formula	symmetry	functional	result
face-centered cubic Rn	-	HSE06+D3	volume of the conventional unit cell 308.2 Å³; number of atoms in the cell 4; volume per atom 77.05 Å³
V2AgCu	P4mm	DFT (r2SCAN)	volume of the conventional unit cell 55.78 Å³; number of atoms in the cell 4
AlInBSb$_3$	Cm	DFT-PBEsol	volume of the conventional unit cell 317.1 Å³; number of formula units Z 2
AuCoLa$_2$C	P4/mmm	PET-OMat-S (machine-learned potential)	volume of the conventional unit cell 105.4 Å³; number of formula units Z 1
ReSb$_4$	P$\bar{1}$	DFT-PBEsol	volume of the conventional unit cell (Z = 2) 260.3 Å³; volume per atom 26.03 Å³
Ge$_3$Sn	P$\bar{4}$m2	MACE-MPA-0 (machine-learned potential)	volume of the conventional unit cell 104.2 Å³; number of atoms in the cell 4
Ti4PdPt3Sn2Si2	Cmm2	DFT (r2SCAN)	volume of the conventional unit cell 438.2 Å³; number of formula units Z 2; volume per atom 18.26 Å³
NbTa$_2$Ge	Cmcm	DFT (r2SCAN)	volume of the conventional unit cell 279.4 Å³; number of formula units Z 4
SnGeSi$_2$O$_8$	P2/m	SOGGA	volume of the conventional unit cell 110.7 Å³; number of formula units Z 1
Cu$_2$MgSr	R$\bar{3}$m	MACE-MPA-0 (machine-learned potential)	volume of the conventional unit cell (hexagonal axes) 284.3 Å³; number of atoms in the cell 12
BiSc2AlTe5	Pm	r2SCAN+rVV10	volume of the conventional unit cell (54 atoms) 1691 Å³; volume per atom 31.31 Å³
AlGaYLa	F$\bar{4}$3m	DFT-PBEsol	volume of the conventional unit cell 386.4 Å³; number of atoms in the cell 16
Ru$_2$CoNb	P4/mmm	DFT (r2SCAN)	volume of the conventional unit cell (Z = 1) 55.20 Å³; volume per atom 13.80 Å³
Mn$_4$Fe$_8$Ru$_2$Si$_4$Bi$_5$	Cmmm	DFT (r2SCAN)	volume of the conventional unit cell 754.4 Å³; number of formula units Z 2
InGaO3	Cmc21	PET-MAD-S 1.6+D3(BJ) (machine-learned potential)	volume of the conventional unit cell (20 atoms) 246.7 Å³
ZnIn$_2$SiO$_4$	C2/m	DFT-PBEsol	volume of the conventional unit cell 192.3 Å³; number of formula units Z 2; volume per atom 12.02 Å³
Rb2SiH5F	I4mm	hybrid DFT (HSE06)	volume of the conventional unit cell 281.0 Å³; number of formula units Z 2
CoMn$_3$Pr$_2$Ge$_4$	P$\bar{4}$m2	DFT-PBE	volume of the conventional unit cell 176.9 Å³; number of atoms in the cell 10
Rb2ScSbS4	P2/m	DFT (LDA)	volume of the conventional unit cell (Z = 1) 193.9 Å³; volume per atom 24.24 Å³
Sn$_2$AuAg$_2$	P3m1	PET-OMat-S (machine-learned potential)	volume of the conventional unit cell 114.3 Å³; number of atoms in the cell 5
NbRbB$_2$O$_6$	Cc	DFT (r2SCAN)	volume of the conventional unit cell 555.6 Å³; number of formula units Z 4
MoNiGe	Pnma	DFT (r2SCAN)	volume of the conventional unit cell (12 atoms) 160.7 Å³; volume per atom 13.39 Å³
h-Al$_2$Ti	-	DFT (LDA)	volume of the conventional unit cell (Z = 4) 182.2 Å³; volume per atom 15.18 Å³
AgHg2InS4	I-42m	PET-MAD-S 1.6 (machine-learned potential)	volume of the conventional unit cell 405.6 Å³; number of formula units Z 2
HfCu$_2$P$_2$	P$\bar{3}$m1	DFT (r2SCAN)	volume of the conventional unit cell (5 atoms) 75.97 Å³
NbRuPtZn	I-4m2	DFT (r2SCAN)	volume of the conventional unit cell 119.4 Å³; number of atoms in the cell 8; volume per atom 14.93 Å³
Fe2CoPt2Mn3	C2/m	MACE-MPA-0 (machine-learned potential)	volume of the conventional unit cell (16 atoms) 211.5 Å³; volume per atom 13.22 Å³
Y2TiNiO6	P21/c	SevenNet-0 (machine-learned potential)	volume of the conventional unit cell 229.7 Å³; number of atoms in the cell 20
FeLi$_4$As$_2$	Pma2	hybrid DFT (HSE06)	volume of the conventional unit cell (Z = 2) 217.1 Å³
Ti2Ru2CoCuAl2	P-4m2	DFT (LDA)	volume of the conventional unit cell 102.4 Å³; number of atoms in the cell 8
Lu2MoO6	P2/c	DFT (r2SCAN)	volume of the conventional unit cell (36 atoms) 427.0 Å³
ZrIr4Zn	F-43m	DFT (LDA)	volume of the conventional unit cell (Z = 4) 377.3 Å³